* rhombohedral InSe: LAK conventional cell volume (hexagonal axes) 384.1 Å³, number of formula units Z 6
* Pd2Fe2Co3 (space group R3m, #160): PBEsol conventional cell volume (hexagonal axes) 253.6 Å³, number of atoms in the cell 21, volume per atom 12.07 Å³